Y6IrS5 [C2/m] by DFT-r2SCAN => R(450 nm) 27 %, R(550 nm) 31 %, R(633 nm) 43 %, R(650 nm) 42 %
rhombohedral La₄ZnAl₃ [R3̄m] by DFT-r2SCAN => R(450 nm) 69 %, R(550 nm) 59 %, R(633 nm) 57 %, R(650 nm) 58 %
orthorhombic Mg₃Cu₂Ga₃ [Cmcm] by DFT-r2SCAN => R(450 nm) 69 %, R(550 nm) 66 %, R(633 nm) 70 %, R(650 nm) 71 %
rhombohedral SrCaAu₄In₂ [R3̄m] by DFT-r2SCAN => R(450 nm) 55 %, R(550 nm) 69 %, R(633 nm) 72 %, R(650 nm) 73 %
Zr5Ge2Te [I4/mcm] by DFT-r2SCAN => R(450 nm) 46 %, R(550 nm) 46 %, R(633 nm) 50 %, R(650 nm) 50 %
orthorhombic Sc₃Cu₉Ga₂ [Immm] by DFT-r2SCAN => R(450 nm) 46 %, R(550 nm) 59 %, R(633 nm) 68 %, R(650 nm) 69 %
Zr4InBi2 [I-42d] by DFT-r2SCAN => R(450 nm) 45 %, R(550 nm) 45 %, R(633 nm) 48 %, R(650 nm) 49 %
cubic TiMnRh₂ [Fm3̄m] by DFT-r2SCAN => R(450 nm) 57 %, R(550 nm) 56 %, R(633 nm) 54 %, R(650 nm) 55 %
orthorhombic SrMg₅Ge₂ [Immm] by DFT-r2SCAN => R(450 nm) 56 %, R(550 nm) 58 %, R(633 nm) 55 %, R(650 nm) 54 %
hexagonal LaRu₂Zn₃ [P6/mmm] by DFT-r2SCAN => R(450 nm) 58 %, R(550 nm) 62 %, R(633 nm) 69 %, R(650 nm) 69 %
tetragonal Y₂TiPt₃Al₄ [P4̄m2] by DFT-r2SCAN => R(450 nm) 46 %, R(550 nm) 56 %, R(633 nm) 58 %, R(650 nm) 58 %